Y₃NiAl₃Ge₂ (space group P-62m) was studied in r²SCAN, where its ρ × λ (worst axis) equals 30.2 ×10⁻¹⁶ Ω m².
Within r²SCAN, RbCo2As2 (space group I4/mmm) is found to have a ρ × λ (worst axis) of 139 ×10⁻¹⁶ Ω m².
ScPt4 (space group Imma) was studied in r²SCAN, where its ρ × λ (worst axis) equals 24.6 ×10⁻¹⁶ Ω m².
Within r²SCAN, YMg2Cu2 (space group P21/m) is found to have a ρ × λ (worst axis) of 21.2 ×10⁻¹⁶ Ω m².
Within r²SCAN, YHfCu₆ (space group Pmm2) is found to have a ρ × λ (worst axis) of 18.8 ×10⁻¹⁶ Ω m².
Within r2SCAN+rVV10, TaV₃Se₈ (space group R-3m) is found to have a ρ × λ (worst axis) of 246 ×10⁻¹⁶ Ω m² and a current spin polarization of 24 %.
Pd₆AgAu (space group C2/m) was studied in r²SCAN, where its ρ × λ (worst axis) equals 14.2 ×10⁻¹⁶ Ω m² and its current spin polarization equals 20 %.
Within r²SCAN, Ag₆InSb (space group P-6m2) is found to have a ρ × λ (worst axis) of 17.0 ×10⁻¹⁶ Ω m².
Within r²SCAN, Ni5Pt2 (space group C2/m) is found to have a ρ × λ (worst axis) of 8.35 ×10⁻¹⁶ Ω m² and a current spin polarization of 27 %.
CuAu₂Zn₈ (space group C2/m) was studied in r²SCAN, where its ρ × λ (worst axis) equals 13.7 ×10⁻¹⁶ Ω m².
Within r²SCAN, LiHfPd6 (space group P4/mmm) is found to have a ρ × λ (worst axis) of 11.5 ×10⁻¹⁶ Ω m².
CaMg₃Al₂ (space group C2/m) was studied in r²SCAN, where its ρ × λ (worst axis) equals 28.6 ×10⁻¹⁶ Ω m².
YPt4Zn8 (space group I4/mmm) was studied in r²SCAN, where its ρ × λ (worst axis) equals 16.4 ×10⁻¹⁶ Ω m².
Sc₂AuGe (space group P2₁/m) was studied in r²SCAN, where its ρ × λ (worst axis) equals 35.5 ×10⁻¹⁶ Ω m².
Within r²SCAN, BaCoIn6 (space group P4/mmm) is found to have a ρ × λ (worst axis) of 31.2 ×10⁻¹⁶ Ω m².
ScHf₃Fe₄ (space group R-3m) was studied in r²SCAN, where its ρ × λ (worst axis) equals 16.3 ×10⁻¹⁶ Ω m².
Sc₆CoCu₅ (space group Immm) was studied in r²SCAN, where its ρ × λ (worst axis) equals 20.1 ×10⁻¹⁶ Ω m².
Cu₄Au₄In (space group I4/m) was studied in r²SCAN, where its ρ × λ (worst axis) equals 16.1 ×10⁻¹⁶ Ω m².
Within r²SCAN, SrRhPdSn₂ (space group P4/nmm) is found to have a ρ × λ (worst axis) of 33.6 ×10⁻¹⁶ Ω m².
Within r²SCAN, TaW₆Mo (space group P4/mmm) is found to have a ρ × λ (worst axis) of 13.0 ×10⁻¹⁶ Ω m².
Nb4AgAu5 (space group P4/mmm) was studied in r²SCAN, where its ρ × λ (worst axis) equals 33.1 ×10⁻¹⁶ Ω m².
Mg₄HfPt₁₅ (space group P4/mmm) was studied in r²SCAN, where its ρ × λ (worst axis) equals 16.5 ×10⁻¹⁶ Ω m².
Within r²SCAN, Ca₁₀Si₆F (space group I-42m) is found to have a ρ × λ (worst axis) of 89.5 ×10⁻¹⁶ Ω m² and a current spin polarization of -84 %.
HfMnPt₂ (space group P4/mmm) was studied in r²SCAN, where its ρ × λ (worst axis) equals 25.8 ×10⁻¹⁶ Ω m² and its current spin polarization equals -16 %.